Simulation summary

r²SCAN run on Ba₄ZnGa₃ in Pmm2, #25 finished: electrons per atom (filled shells, Ga 4p) = 3.1, band centre from the Fermi level (filled shells, Ga 4p) = -1.62 eV
r²SCAN run on Sc₂IrAgGa₄ in Amm2, #38 finished: electrons per atom (filled shells, Ga 4s) = 1.1, band centre from the Fermi level (filled shells, Ga 4s) = -6.99 eV, electrons per atom (filled shells, Ga 4p) = 2.4, band centre from the Fermi level (filled shells, Ga 4p) = -3.35 eV
r2SCAN+rVV10 run on C₆H₄N₄O₂Zn in P2₁2₁2₁, #19 finished: electrons per atom (filled shells, N 2p) = 3.4, band centre from the valence band top (filled shells, N 2p) = -4.50 eV, electrons per atom (filled shells, H 1s) = 0.7, band centre from the valence band top (filled shells, H 1s) = -5.94 eV
r2SCAN+U run on MnTaV₂O₈ in Cmmm, #65 finished: electrons per atom (filled shells, O 2p) = 4.9, band centre from the valence band top (filled shells, O 2p) = -3.97 eV